Crystal  Space group  Theory  Result  experiment
Ti5Si3  P63/mcm  r2SCAN  distance to the convex hull 0.0 meV atom⁻¹; atomisation energy per atom 5.48 eV atom⁻¹; D(E_F) 0.49 per eV per atom; band-structure Sommerfeld coefficient γ_band 9.20 mJ/(mol K²); density 4.38 g/cm3  density 4.32 g/cm³ (hexagonal, X-ray density)
Ca2Ga3Ni  P63/mmc, hexagonal  r2SCAN  distance to the convex hull 50 meV atom⁻¹; atomisation energy per atom 3.39 eV atom⁻¹; D(E_F) 0.36 per eV per atom; band-structure Sommerfeld coefficient γ_band 5.04 mJ/(mol K²); density 5.17 g/cm3  -
BaMgPd  P4/nmm, tetragonal  r2SCAN  distance to the convex hull 6 meV atom⁻¹; atomisation energy per atom 3.11 eV atom⁻¹; D(E_F) 0.30 per eV per atom; band-structure Sommerfeld coefficient γ_band 2.13 mJ/(mol K²); density 5.20 g/cm3  -
MnNi2O8Pt  P2/m, monoclinic  r²SCAN+U  distance to the convex hull 123 meV atom⁻¹; D(E_F) 0.28 per eV per atom; band-structure Sommerfeld coefficient γ_band 7.9 mJ/(mol K²); density 7.14 g/cm3; spin-orbit-corrected formation energy per atom -0.964 eV atom⁻¹  -